Simulation summary

WC gives rutile iron(II) fluoride (P42/mnm) a total magnetic moment of 0.00 μB/formula unit. optB88-vdW gives Ir2Co5 (R-3m) (remark: another spin order may be lower) a total magnetic moment of 8.06 μB/formula unit.